Formula & Space group & Theory & Bulk modulus B0 [GPa] & measured \\
\hline
MgCo2RuC & P4/mmm & DFT (r2SCAN) & 181 & - \\
Cs2Te5 & C2/m & DFT (r2SCAN) & 14 & - \\
HfV2B6 & P6/mmm & DFT (r2SCAN) & 273 & - \\
Y2Pd3AuSi4 & #115 & DFT (r2SCAN) & 139 & - \\
MgZnInSn & #156 & PET-MAD-S 1.6 (machine-learned potential) & 43 & - \\
BaMg5Sb4 & #164 & DFT (r2SCAN) & 43 & - \\
V2Ni9As & P4/mmm & DFT (r2SCAN) & 218 & - \\
rock-salt NbC & - & RPBE & 290 & bulk modulus = 311 GPa (NaCl type) \\
Ca2Pd3O8 & C2/m & r2SCAN+rVV10 & 133 & - \\
Y2SbO2 & #139 & DFT (r2SCAN) & 80 & - \\
Mg14NiMnO16 & #47 & r2SCAN+U & 169 & - \\
Sc3CoRu2 & Cmmm & DFT (r2SCAN) & 130 & - \\